DFT results

Compound; Symmetry; observed; Method; Frequency of the most intense Raman mode [cm^-1]; Area percentage of the strongest Raman peak; Raman efficiency of the strongest peak [×10⁻⁹ per cm per sr]; Total Raman scattering efficiency [×10⁻⁹ per cm per sr]; Directionally averaged high-frequency permittivity
cubic ordered GaAs0.875P0.125; F-43m; GaAs0.875P0.125 (alloy, F-43m): electronic permittivity = 10.46 (single crystal, 300 K, infrared optical measurement); r2SCAN; 267; 72; 3000; 4200; 11.26